DFT results

1. Cu3SiTe4 [No. 121], (102)-oriented surface: DFT-r2SCAN non-dissociative NH3 adsorption energy with the r2SCAN functional -1.39 eV